| crystal | symmetry | theory | quadrupole coupling size (Tc) [MHz] | highest NQR line (Tc) [MHz] |
|---|---|---|---|---|
| KTcF8 | P4/nmm | DFT (r2SCAN) | 31.7 | 5.28 |